With DFT-LDA, we obtain for tetragonal Pt2MnGa a spin-spiral twist rate from the generalised Bloch theorem of 91 ° per nm.